Crystal	Space group	Case	expt.	Method	Remark	Result
Mg2ZnSb2	I41/acd	temperature: 300	-	Boltzmann equation in PET-MAD, on a structure that the potential relaxed and DFT didn't	-	off-diagonal share of the lattice thermal conductivity at room temperature in an MLIP-based BTE calculation 27.18 %; four-phonon scattering fraction for heat-carrying phonons at room temperature (BTE, MLIP) 6.3 %; cutoff MFP giving half of the total lattice thermal conductivity at room temperature by the BTE with a machine-learned force field 56.8 nm; aa component of the lattice thermal conductivity tensor at room temperature (phonon Boltzmann equation, ML interatomic potential) 1.02 W/(m K); κ_lat along the b axis at room temperature from the phonon Boltzmann equation with a machine-learned potential 1.02 W/(m K); κL along c at room temperature (MLIP-BTE) 0.79 W/(m K)
HfTaNb₂N₄	P4mm, #99	-	-	DFT-PBEsol	-	stiffness matrix element C33 585.4 GPa; stiffness matrix element C44 95.48 GPa; Poisson's ratio (Hill) 0.293; longitudinal sound velocity vl (polycrystalline) 6.737 km s⁻¹; polycrystalline transverse sound velocity 3.647 km s⁻¹; θD from the mean sound velocity 549.5 K
Ge₂As₂Te₅(0001)/WS₂(0001) heterojunction	-	-	-	r²SCAN+rVV10 with HSE06 band edges	-	valence band offset ΔEv (positive if lower in WS₂) 0.48 eV; conduction band offset ΔEc (positive if lower in WS₂) -0.57 eV
Sr₂CeTaO₆	P2₁/c, #14	-	-	r²SCAN+U	-	E_VBM − E_VBM(opposite spin) 3.07 eV; opposite-spin conduction band edge above the CBM 0.09 eV
CrPt₂Cd	P4/mmm, #123	+2.4% strain applied along the [110] axis	-	DFT-PBEsol	-	cell volume per atom 15.2 Å^3/atom
Au₂As₂SeS	Pc, #7	-	-	DFT (LDA)	doubtful: it includes the strain energy of another functional's geometry	heat of formation 0.01 eV per atom
C₅H₁₁CoNO₇S	P2₁, #4	-	-	r²SCAN+rVV10 and HSE06	-	elastic stiffness constant C44 19.3 GPa; elastic stiffness constant C55 5.4 GPa; elastic stiffness constant C66 11.5 GPa; elastic stiffness constant C15 -3.6 GPa; elastic stiffness constant C25 -0.8 GPa; elastic stiffness constant C35 -1.9 GPa
Mn5GeSi2	Amm2	-	-	DFT-r2SCAN	-	μ0M 1.60 T; degree of spin polarisation at the Fermi energy -7 %
LaNi₉Zn₂	P4/mbm, #127	-	-	DFT-r2SCAN	-	density of states at the Fermi level 0.85 per eV per atom
GaAl4N3As2	R3m	-	-	MVS	-	calculated band gap 0.00 eV
Ca3Rh2Ga4	C2/m	-	-	DFT-r2SCAN	-	real part ε1 of the complex permittivity for 633 nm light -5.0; imaginary part of the dielectric function at 633 nm 18
Hf₃Pb	Pm3̄m, #221	-	-	HISS	-	cell volume per atom 22.3 Å^3/atom
BeCN₂	I4̄2d, #122	-	-	DFT-r2SCAN	-	average second-order on-site IFC of Be atoms 195 N/m; average second-order on-site IFC of C atoms 950 N/m; average second-order on-site IFC of N atoms 581 N/m
Ni₄CuAl	P1̄, #2	-	-	DFT-r2SCAN	-	intraband plasma frequency 4.35 eV; root-mean-square Fermi velocity 3.21 ×10⁵ m/s; ρλ 10.6 ×10⁻¹⁶ Ω m²; min. plasma freq. 4.13 eV; largest principal plasma frequency 4.61 eV; resistivity scaling figure of merit ρλ for the best axis 9.56 ×10⁻¹⁶ Ω m²
CoGaAlS₄	P4₁22, #91	-	-	DFT-r2SCAN	-	me*[001] 9.9 m0
C₁₂H₁₁ClN₄O	P1̄, #2	-	-	r²SCAN+rVV10	-	electron DOS mass mde 6.5 m0; effective density of states in the conduction band at room temperature 4.1e+20 cm⁻³; energy separation between the two lowest conduction bands 0.15 eV; hole effective mass mp* 9.4 m0; density-of-states mass md* for holes 10 m0; hole effective density of states (Nv) at room temperature 8.1e+20 cm⁻³
In₆Ga₂As₅Sb₃	Cm, #8	neutral Sb-site vacancy (V_Sb) (site 1 of 3), 32-atom cell, chemical potentials of the pure elements	-	DFT-HSE06	doubtful: it includes the strain energy of another functional's geometry	formation energy E_f 2.38 eV
BiNbO₄ (bismuth orthoniobate)	Pnna, #52	(010) surface plane	-	DFT-r2SCAN	-	surface energy per unit area 0.68 J/m²
Ga₄PAsSb₂	Amm2, #38	-	-	r²SCAN+D4	-	harmonic average of the effective mass of holes over crystal directions 0.096 m0
NH₄At	P4̄3m, #215	-	-	PET-MAD-S 1.6 (machine-learned potential)	-	G_VRH 4.30 GPa; E_VRH 11.53 GPa; stiffness matrix element C11 17.10 GPa; stiffness matrix element C12 9.72 GPa; stiffness matrix element C44 4.75 GPa; Poisson's ratio (Hill) 0.342
SrCaAuBi	F-43m	(111) surface, ending in half a plane of Au over Sr, from the bulk band edges	-	r²SCAN+rVV10	-	CBM depth below vacuum 2.32 eV
PtAg₂Au₉	P4/mmm, #123	-	-	DFT-r2SCAN	-	absorption cross section per particle volume (C_abs/V) for a small sphere immersed in water, 400 to 700 nm 28 μm²/μm³; absorption cross section per particle volume (C_abs/V) for a small sphere immersed in water, 700 to 1350 nm 2.7 μm²/μm³
Y₂ScSb₃	C2/m, #12	-	-	r²SCAN+rVV10	-	dNN(Sc–Sb) 2.97 Å; dNN(Y–Sb) 3.04 Å
Nb₂Co₂SiGe	P4̄m2, #115	-2.4% strain applied along the [001] axis	-	DFT-r2SCAN	-	harmonic average of the effective mass of holes over crystal directions 0.579 m0; strain-induced change in total energy 8.198 meV per atom; σ_uniaxial (tensile > 0) -7.455 GPa
W2P4TeSe3	Pm	wavelength: 630, thickness: 500, diameter: 5, bias: 0, gap: HSE06, bands: semilocal	-	a photodiode's simulation (drift-diffusion, with HSE06's gap and AMSET on r²SCAN's bands)	-	PD bandwidth 18.00 GHz; quantum efficiency at a wavelength of 630 nm 75 %; bandwidth-efficiency product (BEP) 13.54 GHz; saturation photocurrent density 3384.6 A/cm²
ScPt₈	I4/mmm, #139	-	-	DFT-r2SCAN	-	worst-axis resistivity scaling figure of merit ρ0 × λ 7.49 ×10⁻¹⁶ Ω m²
K₂Cu₃Se₃	Cmc2₁, #36	-	-	r²SCAN+rVV10	-	lowest plasma energy ħω_p over all polarisations 0.08 eV; intermediate-to-maximum principal plasma frequency ratio 0.78; flat-surface solar absorptance 67 %; visible light transmittance of a film 10 nm thick 96 %; negative of the ratio of the real to the imaginary part of the permittivity at 633 nm 0.00; reflectivity R(λ = 633 nm) 4 %
Ba₂Ag₃AuSb₄	P4̄m2, #115	-	-	r²SCAN+rVV10	-	Ba-5d N(EF) per eV per Ba atom 0.22; Ag-4d N(EF) per eV per Ag atom 0.091; Au-5d N(EF) per eV per Au atom 0.15; Sb-5s N(EF) per eV per Sb atom 0.031; Sb-5p N(EF) per eV per Sb atom 0.53
InPbTe	R-3m	-	-	DFT (LDA)	-	cell volume per atom 35.5 Å^3/atom
MgAl₂C₂(0001)/trigonal La₂O₃(0001) heterojunction	-	-	-	r²SCAN+rVV10 with HSE06 band edges	-	valence band offset ΔEv (positive if lower in La₂O₃) 2.77 eV; conduction band offset ΔEc (positive if lower in La₂O₃) 0.02 eV
hexagonal yttrium(III) phosphate	-	-	YPO4 (xenotime (zircon type), I41/amd): density = 4.307 g/cm³ (299 K, X-ray density, X-ray diffraction)	DFT-r2SCAN	-	convex hull distance ΔE_hull 50 meV per atom; cohesive energy of the solid 6.40 eV per atom; crystal density 3.58 g/cm3
AgTa0.25Nb0.75O3/Ba0.5Ca0.5Sn0.25Ge0.75O3 on AgTa0.25Nb0.75O3(001)	-	-	-	a dielectric-dependent hybrid + spin-orbit coupling	this method failed a lab check: barrier for electrons	conduction band offset ΔEc (positive if lower in AgTa₀.₂₅Nb₀.₇₅O₃) -0.422 eV